compound & space group & functional & result \\
\hline
lead tin bromide (PbSnBr4) & C2/m, No. 12 & r2SCAN + SOC & spin-orbit-induced spin splitting in the valence band 0.00 meV; spin-splitting coefficient αVB 0.00 eV Å; SOC-induced conduction-band spin splitting 0.00 meV; conduction-band spin-splitting constant α 0.00 eV Å \\
bismuth selenide (BiSe2) & C2/m, No. 12 & r2SCAN + SOC & spin-orbit-induced spin splitting in the valence band 0.00 meV; spin-splitting coefficient αVB 0.00 eV Å; SOC-induced conduction-band spin splitting 0.00 meV; conduction-band spin-splitting constant α 0.00 eV Å \\
natisite-type Li2TiSiO5 & - & r2SCAN + SOC & spin-orbit-induced spin splitting in the valence band 0.00 meV; spin-splitting coefficient αVB 0.00 eV Å; SOC-induced conduction-band spin splitting 0.00 meV; conduction-band spin-splitting constant α 0.00 eV Å \\
Ti2(PO4)2(SeO4) & Cc & r2SCAN + SOC & spin-orbit-induced spin splitting in the valence band 0.00 meV; SOC-induced conduction-band spin splitting 0.00 meV \\
silver cadmium oxide (Ag2CdO4) & I41/amd, No. 141 & r2SCAN + SOC & spin-orbit-induced spin splitting in the valence band 0.00 meV; spin-splitting coefficient αVB 0.00 eV Å; SOC-induced conduction-band spin splitting 0.00 meV; conduction-band spin-splitting constant α 0.00 eV Å \\
PbBAsO5 & P31, No. 144 & r2SCAN + SOC & spin-orbit-induced spin splitting in the valence band 3 meV; SOC-induced conduction-band spin splitting 8 meV; conduction-band spin-splitting constant α 0.20 eV Å \\
As2Te3O11 & P-1, No. 2 & r2SCAN + SOC & spin-orbit-induced spin splitting in the valence band 0.00 meV; spin-splitting coefficient αVB 0.00 eV Å; SOC-induced conduction-band spin splitting 0.00 meV; conduction-band spin-splitting constant α 0.00 eV Å \\
cesium potassium lanthanum bromide (Cs2KLaBr6) & P21/c, No. 14 & r2SCAN + SOC & spin-orbit-induced spin splitting in the valence band 0.00 meV; spin-splitting coefficient αVB 0.00 eV Å; SOC-induced conduction-band spin splitting 0.00 meV; conduction-band spin-splitting constant α 0.00 eV Å \\